## Cs2SrMnI5Br [I4mm]
HSEsol results
conventional cell volume: 848.8 Å³
number of atoms in the cell: 20
volume per atom: 42.44 Å³

## Sc2Al3C3N [P6_3/mmc]
PBE results
unit cell volume (Z = 2): 211.3 Å³

## NiV11O18 [P1]
HSE06 results
unit cell volume (Z = 1): 300.3 Å³

## WTaSeTe3 [Pm]
optB88-vdW results
cell volume V (12 atoms): 314.5 Å³

## alpha-SnO
PBE0 results
conventional cell volume (4 atoms): 72.56 Å³

## Ta2WTi2C5 [P3m1]
PET-OMat-S (machine-learned potential) results
unit cell volume: 110.4 Å³
number of atoms in the cell: 10

## Sc3BN4 [Imm2]
r²SCAN results
unit cell volume: 198.6 Å³
number of atoms in the cell: 16

## Y3PtGa5 [P-62m]
r²SCAN results
volume of the unit cell: 177.6 Å³
number of atoms in the cell: 9

## LaAu2SbAs [P4/nmm]
HSE06 results
cell volume (10 atoms): 235.1 Å³
volume per atom: 23.51 Å³

## Zr2OsZn [Fm-3m]
r²SCAN results
conventional cell volume (16 atoms): 288.6 Å³

## NiPdCuIn [Pmmm]
r²SCAN results
cell volume: 56.44 Å³
number of atoms in the cell: 4

## Re2Ir3Zn [P4/mmm]
r²SCAN results
conventional cell volume (Z = 1): 85.46 Å³
volume per atom: 14.24 Å³

## ordered In0.5Ga0.5As0.5P0.5 [Cm]
MACE-MPA-0 (machine-learned potential) results
volume of the unit cell: 403.2 Å³
number of atoms in the cell: 16

## β-tridymite SiO2
PBEsol results
cell volume: 205.6 Å³
number of atoms in the cell: 12

## BiSb3S6 [Cm]
SCAN+rVV10 results
conventional cell volume (20 atoms): 511.7 Å³

## CuPt-ordered InGaSb2 [R3m]
MACE-MPA-0+D3(BJ) (machine-learned potential) results
cell volume V (hexagonal axes): 380.7 Å³
number of formula units Z: 3

## TiHg2Cu3 [P-3m1]
r²SCAN results
cell volume V: 91.69 Å³
number of atoms in the cell: 6

## TiAuB [Cmcm]
LDA results
volume of the unit cell: 145.6 Å³
number of atoms in the cell: 12

## K2NaNb3S9 [P3m1]
MACE-MPA-0+D3(BJ) (machine-learned potential) results
cell volume: 344.4 Å³
number of atoms in the cell: 15

## ZnAl2Te4 [Pmm2]
r²SCAN+rVV10 results
unit-cell volume: 214.7 Å³
number of atoms in the cell: 7
volume per atom: 30.67 Å³

## ordered In0.8Ga0.2As [I-4]
PBEsol results
cell volume: 539.8 Å³
number of atoms in the cell: 20
volume per atom: 26.99 Å³

## LiBa2AgP2 [P-6m2]
LDA results
unit-cell volume (6 atoms): 145.7 Å³

## PbTiN2 [Ima2]
PBEsol results
volume of the unit cell (Z = 4): 250.4 Å³
volume per atom: 15.65 Å³

## Pb3HgS2Te2 [P4/mmm]
PBE results
unit cell volume: 244.4 Å³
number of atoms in the cell: 8

## NdGeSi [Imma]
PBE results
unit cell volume: 261.3 Å³
number of formula units Z: 4

## simple cubic Ge
PBE results
volume of the unit cell: 19.88 Å³
number of atoms in the cell: 1

## TiTaS4 [P-6m2]
PBE+D3(BJ) results
unit cell volume (Z = 1): 111.4 Å³

## Hf3S3Se2Te [P3m1]
rev-vdW-DF2 results
unit cell volume (9 atoms): 216.7 Å³

## PtNi2 [Cmcm]
r²SCAN results
cell volume V: 147.5 Å³
number of formula units Z: 4

## rock-salt TiN
LDA results
unit cell volume (8 atoms): 72.84 Å³
volume per atom: 9.105 Å³

## K5PS [P6_3/mmc]
r²SCAN+rVV10 results
unit cell volume (14 atoms): 479.6 Å³

## IrTe6Br3 [R-3c]
rev-vdW-DF2 results
unit cell volume (hexagonal axes): 1864 Å³
number of formula units Z: 6